Simulation summary

* Cu5Si in P-62m: DFT-r2SCAN unit-cell volume 69.13 Å³, number of atoms in the cell 6
* tetragonal CuMg30MnO32 in P4/mmm: r²SCAN+U unit-cell volume (64 atoms) 599.0 Å³
* trigonal CdZn5S6 in P3m1: Stillinger-Weber (force field) unit-cell volume 246.8 Å³, number of atoms in the cell 12
* orthorhombic Al2SiO5 in Cmcm: DFT-r2SCAN unit-cell volume (Z = 4) 294.4 Å³, volume per atom 9.200 Å³
* trigonal RbCaCeBr6 in P-31c: r²SCAN+U unit-cell volume (18 atoms) 730.6 Å³
* orthorhombic LiCrO2 in Cmcm: rigid-ion Morse (force field) (remark: doubtful) unit-cell volume (16 atoms) 147.0 Å³
* Nd2Pd2O7 in Fd-3m: DFT-r2SCAN unit-cell volume 1121 Å³, number of formula units Z 8, volume per atom 12.74 Å³
* monoclinic Cu2GeSn3O6 in Cm: DFT-PBEsol (remark: doubtful: it relaxed to a cell whose proportions differ from the given one's by over 8%) unit-cell volume (24 atoms) 378.1 Å³
* orthorhombic Sr2Pt2In in Immm: DFT-PBEsol unit-cell volume 244.8 Å³, number of atoms in the cell 10, volume per atom 24.48 Å³
* monoclinic K2NaBP2 in C2/m: SOGGA unit-cell volume 629.8 Å³, number of atoms in the cell 24, volume per atom 26.24 Å³
* orthorhombic In2GaAlN2P2 in Amm2: PBEsol+D3 unit-cell volume 278.8 Å³, number of atoms in the cell 16, volume per atom 17.42 Å³
* monoclinic CoRu3GeSi3 in Pm: PET-OMat-S (machine-learned potential) unit-cell volume 108.4 Å³, number of formula units Z 1, volume per atom 13.56 Å³
* CaEuAu2Sb2 in P3m1: r²SCAN+rVV10 unit-cell volume 152.1 Å³, number of atoms in the cell 6
* tetragonal Th2Rh3IrSi4 in P-4m2: DFT-r2SCAN unit-cell volume (Z = 1) 172.1 Å³
* orthorhombic Lu3TaO7 in C2221: DFT-PBEsol unit-cell volume (Z = 4) 557.8 Å³
* trigonal YbMn2Sb2 in P-3m1: DFT-r2SCAN unit-cell volume (5 atoms) 128.0 Å³
* cubic HfTa3 in Fm-3m: SevenNet-l3i5 (machine-learned potential) unit-cell volume (16 atoms) 306.6 Å³
* monoclinic BiIn2Sb3Te9 in Cm: rVV10 unit-cell volume (30 atoms) 1019 Å³
* monoclinic Rb2LiI3Br6 in C2/m: DFT-PBEsol unit-cell volume 906.0 Å³, number of atoms in the cell 24
* monoclinic Ga3AlN2As2 in Cm: DFT-HSE06 unit-cell volume 262.7 Å³, number of atoms in the cell 16
* hexagonal MoSe3 in P6322: DFT-HSE06 unit-cell volume (Z = 2) 182.8 Å³
* rhombohedral Ca2Pd6SiB in R-3m: DFT-r2SCAN unit-cell volume (hexagonal axes, Z = 3) 516.6 Å³, volume per atom 17.22 Å³
* cubic UO2 in Fm-3m: DFT-r2SCAN unit-cell volume 163.6 Å³, number of atoms in the cell 12
* monoclinic SnPb3TeSe3 in Cm: MACE-MPA-0 (machine-learned potential) unit-cell volume 506.0 Å³, number of atoms in the cell 16
* orthorhombic Co2NiPt in Imma: DFT-r2SCAN unit-cell volume (Z = 4) 193.4 Å³
* monoclinic Zn2SSe in Pm: DFT-r2SCAN unit-cell volume 337.7 Å³, number of formula units Z 4
* orthorhombic Cs2AgTaS4 in Fddd: MACE-MPA-0 (machine-learned potential) unit-cell volume (64 atoms) 2208 Å³
* AuCuTe in Cmcm: MACE-MPA-0 (machine-learned potential) unit-cell volume 282.1 Å³, number of formula units Z 4
* Rb2HgSe2 in I4/mmm: r²SCAN+rVV10 unit-cell volume (Z = 2) 408.6 Å³, volume per atom 40.86 Å³
* orthorhombic TiNiGePb in Pmn21: DFT-r2SCAN unit-cell volume 147.2 Å³, number of atoms in the cell 8
* Zr2SnS6 in C2/m: rVV10 unit-cell volume (18 atoms) 423.3 Å³, volume per atom 23.51 Å³
* cubic Rb2NaZnF6 in Fm-3m: DFT-PBEsol unit-cell volume 599.6 Å³, number of atoms in the cell 40